r2SCAN meta-GGA gives Se_I in rocksalt lithium iodide (1 in every 27 substituted) a total spin moment per cell of 1 Bohr magnetons and a maximum site-projected spin moment of 0.304 Bohr magnetons.
r2SCAN meta-GGA gives Ag5BrCl5 [C2/m] an unscreened Drude ħω_p of 1.95 eV, a minimum principal-axis bare plasma energy ħω_p,min of 0.28 eV, a position of the lowest plasmon resonance of 1.61 eV, a width Δ(ħω) of the transparency band above the plasmon of 2.53 eV, a total solar absorptance of an opaque surface of 72 % and a daylight transmission at 10 nm thickness of 97 %.
r2SCAN meta-GGA gives SmRh3Si2 [P6/mmm] a mean Bader charge on samarium atoms of 1.70 e, a mean Bader charge on rhodium atoms of -0.94 e and a mean Bader charge on silicon atoms of 0.56 e.
r2SCAN+rVV10 gives CsPd2In9 [P6/mmm] a modulus of rigidity (G) of 20 GPa and an elastic modulus of 52 GPa.
r2SCAN meta-GGA predicts that BaCuCrS3 [Cmcm] has an absolute value of the nuclear quadrupole coupling constant of copper of 3.63 MHz, a highest pure quadrupole resonance frequency of copper of 1.97 MHz, a zz component of the Cr electric-field-gradient tensor in its principal axis system of 1.08 ×10²¹ V/m², a Cr quadrupolar asymmetry parameter ηQ of 0.43, an absolute value of the nuclear quadrupole coupling constant of chromium of 3.91 MHz and a highest pure quadrupole resonance frequency of chromium of 2.01 MHz.
r2SCAN meta-GGA gives Ag5Te4 [P-1] a mean Bader charge on silver atoms of 0.17 e and a mean Bader charge on tellurium atoms of -0.21 e.
r2SCAN and r2SCAN+rVV10 gives chalcopyrite lithium gallium telluride [I-42d] a maximum polar-mode LO frequency ωLO of 345 cm⁻¹.
r2SCAN+rVV10 predicts that amorphous Sn80Hf20 oxide (remark: a learned potential made the glass) has a harmonic vibrational heat capacity per unit mass at 100 K of 0.143 J/(g K), a harmonic vibrational heat capacity per unit mass at 150 K of 0.215 J/(g K), a harmonic vibrational heat capacity per unit mass at 200 K of 0.272 J/(g K), a harmonic vibrational heat capacity per unit mass at 250 K of 0.314 J/(g K), a harmonic vibrational heat capacity per unit mass at 300 K of 0.346 J/(g K) and a harmonic vibrational heat capacity per unit mass at 400 K of 0.386 J/(g K).
HSE06 hybrid DFT gives MnCuN [P4/nmm] (at a pressure of 12 GPa) (remark: doubtful: it relaxed to a cell whose proportions differ from the given one's by over 8%; without LO-TO splitting) a highest-frequency Γ mode without LO–TO splitting of 633 cm⁻¹.
HSE06 hybrid DFT gives ordered KCuSe0.25S0.75 [Imm2] (-2.4% biaxial strain parallel to (010)) a largest Cu–ligand distance in the first coordination shell of 2.365 Å and a strain along the (010) plane normal of 1.275 %.
r2SCAN+rVV10 gives the (31-2) facet of manganese bismuth selenide [C2/m] (Se-terminated, with Bi beneath) a surface energy σ of 0.45 J/m2.
HSE06+SOC predicts that ZrSn2Se4 [Pbam] has a conductivity-to-relaxation-time ratio (undoped, a direction, 600 K) of 0.00063 ×10¹⁸ per Ω m s, a conductivity-to-relaxation-time ratio (undoped, a direction, 900 K) of 0.022 ×10¹⁸ per Ω m s, an undoped electrical conductivity over relaxation time along the b axis at 600 K of 0.00022 ×10¹⁸ per Ω m s, an undoped electrical conductivity over relaxation time along the b axis at 900 K of 0.0085 ×10¹⁸ per Ω m s, an undoped conductivity σ along lattice vector c divided by scattering time τ at 600 K of 0.0014 ×10¹⁸ per Ω m s and an undoped conductivity σ along lattice vector c divided by scattering time τ at 900 K of 0.060 ×10¹⁸ per Ω m s.
r2SCAN+U predicts that CsSrFe3O6 [P21] has a largest atomic magnetic moment of 3.70 Bohr magnetons, a saturation magnetic polarisation Js of 0.00 T and an energy change from FM to the most stable non-FM ordering of -270 meV per magnetic atom.
r2SCAN meta-GGA gives the 99Ru Mössbauer spectrum of Ca2Ru2GeSi [P4mm] a δIS (Ru, rel. to Ru metal) of -0.39 mm/s, an electric quadrupole interaction parameter eQV_zz for ruthenium of 0.70 mm/s, a zz component of the Ru electric-field-gradient tensor in its principal axis system of 9.08 ×10²¹ V/m² and a Ru quadrupolar asymmetry parameter ηQ of 0.16.
r2SCAN meta-GGA predicts that SrAuAl2 [Cmcm] has a Sr 4d partial density of states at the Fermi level per eV per Sr atom of 0.59, an Au 5d partial density of states at the Fermi level per eV per Au atom of 0.096 and an Al 3p partial density of states at the Fermi level per eV per Al atom of 0.61.
r2SCAN meta-GGA predicts that Au6ZnBi [P4/mmm] has a DOS at EF of 0.39 per eV per atom.
r2SCAN meta-GGA predicts that Sr7HfN6 [Pbcn] has a density ρ of 5.17 g/cm³, a signed distance to the hull of all other phases (positive above) of 25 meV atom⁻¹ and a cohesion energy of 4.37 eV/atom.
r2SCAN meta-GGA predicts that RaMnSeO6 [P312] (at a pressure of 6 GPa) has a calculated bandgap of 1.63 eV.
r2SCAN meta-GGA predicts that ScZr4Ni5Sn5 [R3m] has a Sc 3d partial density of states at the Fermi level per eV per Sc atom of 0.91, a Zr 4d partial density of states at the Fermi level per eV per Zr atom of 0.41, a Ni 3d partial density of states at the Fermi level per eV per Ni atom of 0.15, a Sn 5s partial density of states at the Fermi level per eV per Sn atom of 0.005 and a Sn 5p partial density of states at the Fermi level per eV per Sn atom of 0.19.
r2SCAN meta-GGA gives Ag2CuSbTe4 [I-42m] (+2% uniaxial strain along [100]) a c of 12.80 Å, a density ρ of 6.020 g/cm³, an average distance from each atom to its closest neighbor of 2.659 Å, a shortest Cu–neighbor distance in the first coordination shell of 2.582 Å, a largest Cu–ligand distance in the first coordination shell of 2.582 Å and an avg. transverse strain εT of -0.810 %.
r2SCAN+U predicts that Rb2BaPu3O12 [P-1] has a magnetic moment per atom of 0.11 Bohr magnetons per atom.
r2SCAN+rVV10 predicts that a Ta2Se contact to 1L MoSi2N4 has an unrelaxed separation energy per unit area of 0.346 J/m2, an interfacial separation d_int of 3.275 Å, a work function Φ of the contact of 3.816 eV and a vacuum level (VL) shift due to the added sheet of -0.072 eV.
r2SCAN meta-GGA predicts that half-Heusler TiIrSb [F-43m] has a Frohlich constant for electrons of 0.351, a binding energy of the electron polaron of 11 meV, an electron-polaron mass m_pol of 0.70 m0, a dimensionless Fröhlich hole–phonon coupling constant of 0.434, a stabilisation energy of the hole polaron of 14 meV and a polaron effective mass mp* (holes) of 1.0 m0.
r2SCAN meta-GGA gives Ca2PdZn3 [R-3m] a modulus of rigidity (G) of 29.8 GPa, an elastic modulus of 77.8 GPa, a Poisson's ratio (μ) of 0.30, a density ρ of 5.54 g/cm³, a bulk modulus B of 66.1 GPa and an A^U of 0.39.